{"compound": "Ca2MgPd3Sb4", "space_group": "P-4m2, tetragonal", "method": "r²SCAN", "modulus of rigidity [GPa]": 19.7, "modulus of elasticity [GPa]": 54.5, "Poisson coefficient": 0.38, "calculated density [g/cm^3]": 6.52, "bulk modulus under hydrostatic loading [GPa]": 74.8, "universal anisotropy index A^U": 0.47}
{"compound": "Mn2PS6", "space_group": "P-31m", "method": "HSE06", "calculated Eg (1L) [eV]": 0.17}
{"compound": "La6RhSe3S2", "space_group": "C2/m", "method": "r²SCAN+rVV10", "absorptive part ε2 of the interband dielectric function averaged from 800 to 2500 nm": 22}
{"compound": "B2 LuCd", "system": "(110) face, slab thickness = 15.3 Å", "method": "rev-vdW-DF2", "electron work function [eV]": 3.85}
{"compound": "Cu3MgV4O14", "space_group": "P1, triclinic", "method": "r²SCAN+U", "maximum atomic magnetic moment μ_max [Bohr magnetons]": 0.67, "net magnetization [T]": 0.04, "ferromagnetic stabilization energy relative to the lowest competing magnetic order [meV per magnetic atom]": -10}
{"compound": "CaThI6", "space_group": "C2/m, monoclinic", "method": "r²SCAN+D3(BJ)", "electron effective mass [m0]": 1.07}
{"compound": "Ag3Al", "space_group": "Imm2, orthorhombic", "method": "r²SCAN", "Ag 4d orbital occupancy per atom": 9.8, "occupied Ag 4d band center relative to the Fermi level [eV]": -5.25, "Al 3p orbital occupancy per atom": 2.7, "occupied Al 3p band center relative to the Fermi level [eV]": -3.58}
{"compound": "Zr9W4Ni", "space_group": "P63/mmc", "method": "r²SCAN", "CIELAB lightness L*": 80, "CIELAB red-green coordinate a*": 1, "CIELAB yellow-blue coordinate b*": 2, "chroma (C*ab)": 2}